Calculated properties

Crystal & Symmetry & Method & Remark & Total magnetization [μB per formula unit] \\
\hline
La$_6$IrO$_{12}$ & R-3, no. 148 & LDA+SOC & other calculations of this phase find no net moment & 2.41 \\
Mg$_3$AsN & Imma, no. 74 & DFT-r2SCAN & - & 0.00 \\
Rh2SiP2 & P63/mmc & DFT-r2SCAN & - & 0.00 \\
AgBi$_2$O$_4$ & P4/ncc, no. 130 & DFT-r2SCAN & - & 0.00 \\
Ni$_2$Te$_3$O$_8$ & C2/c, no. 15 & DFT-r2SCAN & - & 0.00 \\
Cs$_2$RbYI$_6$ & Fm-3m, no. 225 & DFT-r2SCAN & - & 0.00 \\
MnSbS$_2$ & R-3m, no. 166 & DFT-r2SCAN & - & 4.05 \\
Th$_2$Ni$_7$ & R-3m, no. 166 & DFT-r2SCAN & the magnetic order is undecided & 0.68 \\
KAgO & Cmc2$_1$, no. 36 & DFT-r2SCAN & - & 0.00 \\
CdNiSe$_2$ & R3m, no. 160 & DFT-PBE & another spin order may be lower & 1.00 \\
Y$_2$CoOs$_3$Si$_4$ & P4$_2$/nnm, no. 134 & DFT-r2SCAN & - & 0.00 \\
BeSnF$_6$ & R-3, no. 148 & DFT-r2SCAN & - & 0.00 \\
SnWO$_4$ & Cmc2$_1$, no. 36 & DFT-r2SCAN & - & 0.00 \\
GaVO$_4$ & F-43m, no. 216 & DFT-r2SCAN & - & 0.00 \\
CdNiFe4O8 & R3m & DFT-r2SCAN & - & 12.00 \\
Cu$_2$Fe$_2$Co$_2$SnGe$_3$ & Pmm2, no. 25 & DFT-r2SCAN & another spin order may be lower & 4.10 \\
Tl3ErSe3 & P21/m & DFT-r2SCAN & 4f moments left out & 0.00 \\
Rb$_2$LiSb & Cmcm, no. 63 & r²SCAN+rVV10 & - & 0.00 \\
β-HgS & F-43m, no. 216 & r²SCAN+rVV10 & - & 0.00 \\
CaMn$_2$Si$_2$ & I4/mmm, no. 139 & DFT-PBE & - & 0.00 \\
KU$_2$O$_6$ & Fm-3m, no. 225 & DFT-r2SCAN & the magnetic order is undecided & 1.00 \\
Ag$_4$SiO$_4$ & P4$_2$/n, no. 86 & DFT-r2SCAN & - & 0.00 \\
Fe$_6$CoPd$_5$ & P4/mmm, no. 123 & DFT (LDA) & another spin order may be lower & 20.04 \\
CaMnPd$_6$ & P4/mmm, no. 123 & DFT-r2SCAN & - & 0.00 \\